Q: What does PBEsol give for Nb$_5$MoC$_3$N$_3$ [P3m1] (remark: without LO-TO splitting)?
A: The ω$_{max}$(Γ) is 729 cm⁻¹.

Task: estimate the r2SCAN result for La3Ru8P8 [P4/mmm].
Answer: intraband plasma frequency 2.44 eV, v$_F$,rms 3.34 ×10⁵ m/s, product of electrical resistivity ρ and carrier mean free path λ 30.3 ×10⁻¹⁶ Ω m², lowest Drude plasma frequency 2.12 eV, maximum Drude plasma frequency 2.59 eV and ρ$_{0λ}$ along the best axis 27.8 ×10⁻¹⁶ Ω m²

Q: What does r2SCAN give for BaCaPtGa [Amm2]?
A: The imaginary part of the dielectric constant due to interband transitions at 3 eV is 5.5 and the imaginary part of the dielectric constant due to interband transitions at 5 eV is 4.3.

Task: estimate the r2SCAN result for HfMn$_2$Pt$_9$ [P4/mmm].
Answer: orbital-resolved DOS at E$_F$ for Hf 5d (eV⁻¹ per Hf atom) 0.30, orbital-resolved DOS at E$_F$ for Mn 3d (eV⁻¹ per Mn atom) 0.23 and orbital-resolved DOS at E$_F$ for Pt 5d (eV⁻¹ per Pt atom) 0.76

Task: estimate the HSE06 result for Ca11Fe2N10 [Cm].
Answer: calculated band gap E$_g$ 1.60 eV

Task: estimate the r2SCAN result for Sr2Cu3O4Cl2 [I4/mmm] (at 600 K).
Answer: frequency ω at which the normalized cumulative κ$_L$ of 100 nm grains reaches 50% 71 cm⁻¹ and frequency ω at which the normalized cumulative κ$_L$ of 100 nm grains reaches 90% 308 cm⁻¹

Task: estimate the r2SCAN+rVV10 result for NbTe$_2$ [Fmm2] (remark: elastically unstable).
Answer: C44 -7.6 GPa, C55 36.3 GPa and C66 22.9 GPa

Task: estimate the r2SCAN and PBEsol+U result for PdAlCr4S8 [I-4m2].
Answer: longitudinal e$_{max}$ 0.07 C/m², longitudinal d$_{max}$ 0.9 pC/N, largest piezoelectric shear constant d 4.1 pC/N, abs(d$_h$) 0.0 pC/N, maximum longitudinal piezoelectric voltage coefficient 6.6 mV m/N and square of the maximum thickness-mode electromechanical coupling factor 0.0 %